Compound & Space group & System & Method & Remark & Result \\
\hline
Ga5As4Sb & R3m & on the lattice of In5As4Sb & GFN1-xTB (tight binding) & - & frequency of the lowest Γ-point optical mode (negative values denote imaginary frequencies) 31.54 1/cm \\
CaY2Zn3 & P4/mmm & - & DFT (r2SCAN) & - & interband ε2 at 0.5 eV 44; interband ε2 at 0.75 eV 21; interband ε2 at 1 eV 26; interband ε2 at 1.25 eV 19; interband ε2 at 1.5 eV 17; interband ε2 at 2 eV 13 \\
monoclinic AuGe2Te2 & C2/c & - & r2SCAN+rVV10 & metallic, and in good metals electrons carry most of the heat & Pugh's ductility index (B/G) 2.66; longitudinal sound velocity 3.15 km/s; transverse sound velocity 1.58 km/s; average speed of sound 1.77 km/s; T_Debye 178 K; minimal lattice thermal conductivity (k_min) 0.40 W/m·K \\
SrPdPtGa2 & P4/nmm & - & DFT (r2SCAN) & - & N(EF) with SOC 0.54 per eV per atom \\
cubic RhRuScSi & F-43m & - & DFT (r2SCAN) & - & plasma frequency 1.47 eV; vF,rms 3.65 ×10⁵ m/s; resistivity–mean free path product (ρλ) 98.2 ×10⁻¹⁶ Ω m² \\
cubic Bi6O19Sr4 & I23 & - & HSE06 + SOC & - & intrinsic electron or hole concentration at 900 K 2.1e+16 cm^-3 \\
orthorhombic CaRh5Sb2 & Immm & - & DFT (r2SCAN) & - & mean Ca Bader volume 13.9 Å³; mean Rh Bader volume 18.8 Å³; mean Sb Bader volume 19.1 Å³ \\
monoclinic Ir2Sn4Sr3 & C2/m & - & DFT (r2SCAN) & - & cell volume per atom 27.2 Å3/atom \\
monoclinic CaPt2Sn2 & P2_1/m & - & DFT (r2SCAN) & - & real permittivity ε′ at 633 nm -12; absorptive part ε2 of the complex permittivity for 633 nm light 16 \\
orthorhombic HfO4Sr2 & Pbca & - & hybrid DFT (HSE06) & - & calculated lowest direct bandgap 5.77 eV; calculated SOC-corrected band gap 5.67 eV; density ρ 6.52 g/cm3; decomposition energy ΔEd (compound minus competing phases) 9 meV atom⁻¹ \\
tetragonal As3SeZr2 & P4mm & - & r2SCAN with the coupling to phonons & - & electronic heat capacity coefficient calculated with r2SCAN, after any correction for spin-orbit interaction 3.60 mJ/(mol K²) \\
rhombohedral C3OSc8Se3 & R-3m & - & DFT (r2SCAN) & - & CIELAB lightness L* 65; a* coordinate in CIELAB color space -1; CIELAB yellow-blue coordinate b* -2; C* 2 \\
monoclinic Ba2Gd2O13Si4 & C2/c & - & DFT (r2SCAN) & - & Ba 5p PDOS per atom integrated over occupied states 5.9; DOS-weighted average of E − E_VBM over occupied Ba 5p states -10.18 eV; Gd 5d PDOS per atom integrated over occupied states 1.2; DOS-weighted average of E − E_VBM over occupied Gd 5d states -2.71 eV; Gd 4f PDOS per atom integrated over occupied states 7.1; DOS-weighted average of E − E_VBM over occupied Gd 4f states -2.08 eV \\
Cu2SiSe2S & Cmc21 & - & DFT (r2SCAN) & - & electron effective mass me* along the c direction 0.22 mₑ; a-axis electron effective mass 0.41 mₑ; me* along b 0.46 mₑ \\
tetragonal Ca2InNi7P3 & I-4m2 & - & DFT (r2SCAN) & - & total magnetic moment per atom 0.00 μ_B/atom \\
orthorhombic AuFeNi2 & Pmmm & - & DFT (r2SCAN) & - & site-resolved magnetic moment (Fe) 3.19 μB; site-resolved magnetic moment (Ni) 0.78 μB \\